DFT results

| compound | space group | system | theory | cubic forces at classical thermal displacements percent of harmonic | four phonon percent of heat carrying phonons scattering | tunnelling percent of conductivity |
|---|---|---|---|---|---|---|
| strontium metaantimonate | P6$_{3}$/mcm | T = 600 K | r2SCAN | 19 | 8 | 7 |